Calculated properties

r²SCAN gives Ni$_{8}$Ge$_{2}$Sb (space group C2/m) an energy width ΔE of the hyperbolic window of 0.00 eV and an interband ε$_{2}$ averaged over 800–2500 nm of 36.